Simulation summary

PtF₆ [No. 62]
functional: r²SCAN+rVV10
enthalpy of formation: -1.25 eV per atom

Rh₄VGe₂ [No. 166]
functional: DFT-r2SCAN
enthalpy of formation: -0.48 eV per atom